First-principles data

PBEsol+D3(BJ) predicts that orthorhombic Al2 Ga1 In1 P3 Sb1 (#46) (remark: doubtful: it includes the strain energy of another functional's geometry) has an energy difference ΔE with respect to the Pm ordered configuration of -4.554 meV atom⁻¹.